DFT results

AgRuF5 (C2/c) was studied in DFT (r2SCAN), where its largest local spin moment inside an integration sphere equals 1.13 μ_B and its E(best non-AM order) − E(best AM order) equals -1.3 meV per magnetic atom.